DFT results

[r2SCAN] Pb₂OClF (Cmme, #67): Pb 6s electron count per atom (filled states) = 1.8, normalized first moment of the occupied Pb 6s projected density of states about the VBM = -5.37 eV, Pb 6p electron count per atom (filled states) = 1.0, normalized first moment of the occupied Pb 6p projected density of states about the VBM = -2.60 eV, O 2p electron count per atom (filled states) = 4.9, normalized first moment of the occupied O 2p projected density of states about the VBM = -1.90 eV
[r2SCAN] CaLaPd2 (Amm2): La 5d electron count per atom (filled states) = 2.2, normalized first moment of the occupied La 5d projected density of states about EF = -2.33 eV, La 4f electron count per atom (filled states) = 0.2, normalized first moment of the occupied La 4f projected density of states about EF = -2.37 eV, Pd 4d electron count per atom (filled states) = 9.4, normalized first moment of the occupied Pd 4d projected density of states about EF = -3.18 eV
[r²SCAN+rVV10] ScTeS (Cmcm, #63): Sc 3d electron count per atom (filled states) = 1.7, Te 5s electron count per atom (filled states) = 1.8, normalized first moment of the occupied Te 5s projected density of states about EF = -11.71 eV, Te 5p electron count per atom (filled states) = 4.3, normalized first moment of the occupied Te 5p projected density of states about EF = -3.28 eV, S 3p electron count per atom (filled states) = 4.8
[r²SCAN+rVV10] CsZr₆CI₁₄ (Cmce, #64): I 5p electron count per atom (filled states) = 5.3, normalized first moment of the occupied I 5p projected density of states about the VBM = -3.73 eV
[r2SCAN] Y₈GaSe₄S₃ (R3̄m, #166): Y 4d electron count per atom (filled states) = 2.1, Ga 4s electron count per atom (filled states) = 1.1, normalized first moment of the occupied Ga 4s projected density of states about EF = -6.39 eV, Ga 4p electron count per atom (filled states) = 2.6, normalized first moment of the occupied Ga 4p projected density of states about EF = -1.43 eV, Se 4p electron count per atom (filled states) = 4.7
[r²SCAN+rVV10] Cs₃LaBi₂Se₆ (C2/m, #12): Cs 5p electron count per atom (filled states) = 6.0, normalized first moment of the occupied Cs 5p projected density of states about the VBM = -8.15 eV, La 5d electron count per atom (filled states) = 1.7, La 4f electron count per atom (filled states) = 0.2, normalized first moment of the occupied La 4f projected density of states about the VBM = -0.69 eV, Bi 6s electron count per atom (filled states) = 2.0
[r²SCAN+rVV10] C₅H₁₃N₃O₅ (P2₁, #4): N 2p electron count per atom (filled states) = 3.2, normalized first moment of the occupied N 2p projected density of states about the VBM = -7.11 eV
[r²SCAN+U] Sr₂CaCu₆(BO₃)₆ (C2, #5): Cu 3d electron count per atom (filled states) = 9.2, normalized first moment of the occupied Cu 3d projected density of states about the VBM = -3.40 eV, B 2p electron count per atom (filled states) = 1.0, normalized first moment of the occupied B 2p projected density of states about the VBM = -4.86 eV, O 2p electron count per atom (filled states) = 5.1, normalized first moment of the occupied O 2p projected density of states about the VBM = -3.41 eV
[r2SCAN] Sc₃Pt₄Zn₄ (Immm, #71): Sc 3d electron count per atom (filled states) = 1.8, normalized first moment of the occupied Sc 3d projected density of states about EF = -2.57 eV, Pt 5d electron count per atom (filled states) = 9.2, normalized first moment of the occupied Pt 5d projected density of states about EF = -3.55 eV, Zn 3d electron count per atom (filled states) = 10, normalized first moment of the occupied Zn 3d projected density of states about EF = -7.40 eV
[r2SCAN] BeP₂ (P2₁/c, #14): P 3p electron count per atom (filled states) = 3.4, normalized first moment of the occupied P 3p projected density of states about the VBM = -3.74 eV
[r2SCAN] ScTi₂AlN (P4/mmm, #123): N 2p electron count per atom (filled states) = 4.2, normalized first moment of the occupied N 2p projected density of states about EF = -5.19 eV
[r2SCAN] La4RhGa (C2/c): Ga 4s electron count per atom (filled states) = 1.2, normalized first moment of the occupied Ga 4s projected density of states about EF = -5.82 eV, Ga 4p electron count per atom (filled states) = 2.1, normalized first moment of the occupied Ga 4p projected density of states about EF = -1.20 eV
[r2SCAN] La₂Cu₂Zn (C2/c, #15): La 5d electron count per atom (filled states) = 2.6, normalized first moment of the occupied La 5d projected density of states about EF = -1.91 eV, La 4f electron count per atom (filled states) = 0.2, normalized first moment of the occupied La 4f projected density of states about EF = -1.50 eV, Cu 3d electron count per atom (filled states) = 9.7, normalized first moment of the occupied Cu 3d projected density of states about EF = -3.33 eV
[r²SCAN+U] CrAm2SbO7 (Imma): Cr 3d electron count per atom (filled states) = 4.0, normalized first moment of the occupied Cr 3d projected density of states about the VBM = -3.25 eV, Am 6d electron count per atom (filled states) = 1.1, normalized first moment of the occupied Am 6d projected density of states about the VBM = -5.17 eV, Am 5f electron count per atom (filled states) = 6.3, normalized first moment of the occupied Am 5f projected density of states about the VBM = -1.09 eV
[r2SCAN] Bi3O3(PO4) (C2/m): Bi 6s electron count per atom (filled states) = 1.8, normalized first moment of the occupied Bi 6s projected density of states about the VBM = -8.27 eV, Bi 6p electron count per atom (filled states) = 1.3, normalized first moment of the occupied Bi 6p projected density of states about the VBM = -3.76 eV, P 3p electron count per atom (filled states) = 1.0, normalized first moment of the occupied P 3p projected density of states about the VBM = -5.32 eV
[r2SCAN] Na₃CrTi₂S₆ (C2/m, #12): Cr 3d electron count per atom (filled states) = 4.7, normalized first moment of the occupied Cr 3d projected density of states about EF = -3.28 eV, Ti 3d electron count per atom (filled states) = 2.6, normalized first moment of the occupied Ti 3d projected density of states about EF = -3.01 eV, S 3p electron count per atom (filled states) = 4.9, normalized first moment of the occupied S 3p projected density of states about EF = -3.96 eV
[r2SCAN] La₂GaAlO₆ (C2/m, #12): Ga 4p electron count per atom (filled states) = 0.7, normalized first moment of the occupied Ga 4p projected density of states about the VBM = -3.79 eV, Al 3p electron count per atom (filled states) = 0.6, normalized first moment of the occupied Al 3p projected density of states about the VBM = -3.57 eV, O 2p electron count per atom (filled states) = 4.9, normalized first moment of the occupied O 2p projected density of states about the VBM = -1.96 eV
[r2SCAN] YAgZnGa₂ (I4̄m2, #119): Y 4d electron count per atom (filled states) = 2.1, normalized first moment of the occupied Y 4d projected density of states about EF = -2.14 eV, Ag 4d electron count per atom (filled states) = 9.7, normalized first moment of the occupied Ag 4d projected density of states about EF = -5.39 eV, Zn 3d electron count per atom (filled states) = 9.9, normalized first moment of the occupied Zn 3d projected density of states about EF = -7.48 eV
[r2SCAN] In2Ta3S6 (R32): In 5s electron count per atom (filled states) = 1.7, normalized first moment of the occupied In 5s projected density of states about EF = -3.89 eV, In 5p electron count per atom (filled states) = 1.1, Ta 5d electron count per atom (filled states) = 4.0, S 3p electron count per atom (filled states) = 4.5, normalized first moment of the occupied S 3p projected density of states about EF = -4.01 eV
[r2SCAN] Mo₂AlC MAX phase: Mo 4d electron count per atom (filled states) = 5.2, normalized first moment of the occupied Mo 4d projected density of states about EF = -3.53 eV, Al 3p electron count per atom (filled states) = 2.1, normalized first moment of the occupied Al 3p projected density of states about EF = -3.79 eV, C 2p electron count per atom (filled states) = 3.1, normalized first moment of the occupied C 2p projected density of states about EF = -5.78 eV
[r2SCAN] Y₄SiAs₂Se (I4̄m2, #119): Y 4d electron count per atom (filled states) = 2.0, Si 3p electron count per atom (filled states) = 3.2, normalized first moment of the occupied Si 3p projected density of states about EF = -1.28 eV, As 4s electron count per atom (filled states) = 1.5, normalized first moment of the occupied As 4s projected density of states about EF = -10.58 eV, As 4p electron count per atom (filled states) = 4.0
[r2SCAN] CsLiCdP₂O₇ (Pmc2₁, #26): O 2p electron count per atom (filled states) = 5.1, normalized first moment of the occupied O 2p projected density of states about the VBM = -2.58 eV
[r2SCAN] K₃PbCd₂F₉ (P3̄m1, #164): K 3p electron count per atom (filled states) = 6.0, normalized first moment of the occupied K 3p projected density of states about the VBM = -12.31 eV, Pb 6s electron count per atom (filled states) = 1.9, normalized first moment of the occupied Pb 6s projected density of states about the VBM = -4.64 eV, Pb 6p electron count per atom (filled states) = 0.6, normalized first moment of the occupied Pb 6p projected density of states about the VBM = -3.60 eV
[r2SCAN] Y₂FeNiSi₄ (Amm2, #38): Y 4d electron count per atom (filled states) = 2.3, normalized first moment of the occupied Y 4d projected density of states about EF = -2.85 eV, Fe 3d electron count per atom (filled states) = 7.0, normalized first moment of the occupied Fe 3d projected density of states about EF = -2.00 eV, Ni 3d electron count per atom (filled states) = 8.9, normalized first moment of the occupied Ni 3d projected density of states about EF = -2.61 eV
[r2SCAN] AgCoIO6 (C2): Ag 4d electron count per atom (filled states) = 9.5, normalized first moment of the occupied Ag 4d projected density of states about the VBM = -2.54 eV, Co 3d electron count per atom (filled states) = 7.1, normalized first moment of the occupied Co 3d projected density of states about the VBM = -1.92 eV, I 5p electron count per atom (filled states) = 1.5, normalized first moment of the occupied I 5p projected density of states about the VBM = -7.21 eV
[r²SCAN+U+rVV10] CoCrCl6 (C2): Co 3d electron count per atom (filled states) = 7.4, normalized first moment of the occupied Co 3d projected density of states about the VBM = -2.55 eV, Cr 3d electron count per atom (filled states) = 4.5, normalized first moment of the occupied Cr 3d projected density of states about the VBM = -2.16 eV, Cl 3p electron count per atom (filled states) = 5.4, normalized first moment of the occupied Cl 3p projected density of states about the VBM = -2.31 eV
[r²SCAN+U] Ba₂Cu₃O₄Cl₂ (I4/mmm, #139): Cl 3p electron count per atom (filled states) = 5.7, normalized first moment of the occupied Cl 3p projected density of states about the VBM = -3.41 eV
[r2SCAN] Hf₂ZrIrN (Cmcm, #63): Hf 5d electron count per atom (filled states) = 2.8, normalized first moment of the occupied Hf 5d projected density of states about EF = -2.76 eV, Zr 4d electron count per atom (filled states) = 2.9, normalized first moment of the occupied Zr 4d projected density of states about EF = -2.48 eV, Ir 5d electron count per atom (filled states) = 7.9, normalized first moment of the occupied Ir 5d projected density of states about EF = -3.36 eV
[r2SCAN] Ag₂PdF₅ (C2/c, #15): Ag 4d electron count per atom (filled states) = 9.9, normalized first moment of the occupied Ag 4d projected density of states about the VBM = -1.25 eV, Pd 4d electron count per atom (filled states) = 7.9, normalized first moment of the occupied Pd 4d projected density of states about the VBM = -3.11 eV, F 2p electron count per atom (filled states) = 5.6, normalized first moment of the occupied F 2p projected density of states about the VBM = -4.40 eV
[r²SCAN+U] LiV₄OF₁₁ (P1, #1): V 3d electron count per atom (filled states) = 3.0, normalized first moment of the occupied V 3d projected density of states about the VBM = -2.97 eV, O 2p electron count per atom (filled states) = 4.9, normalized first moment of the occupied O 2p projected density of states about the VBM = -3.94 eV, F 2p electron count per atom (filled states) = 5.6, normalized first moment of the occupied F 2p projected density of states about the VBM = -5.84 eV
[r²SCAN+U] CaLaCoFeO₆ (Pc, #7): La 5d electron count per atom (filled states) = 1.2, normalized first moment of the occupied La 5d projected density of states about the VBM = -3.26 eV, La 4f electron count per atom (filled states) = 0.2, normalized first moment of the occupied La 4f projected density of states about the VBM = -2.26 eV, Co 3d electron count per atom (filled states) = 6.9, normalized first moment of the occupied Co 3d projected density of states about the VBM = -3.96 eV
[r²SCAN+rVV10] La₂ZnSe₄ (Fd3̄m, #227): La 5d electron count per atom (filled states) = 1.8, La 4f electron count per atom (filled states) = 0.2, normalized first moment of the occupied La 4f projected density of states about the VBM = -0.80 eV, Zn 3d electron count per atom (filled states) = 10, normalized first moment of the occupied Zn 3d projected density of states about the VBM = -6.15 eV, Se 4p electron count per atom (filled states) = 4.8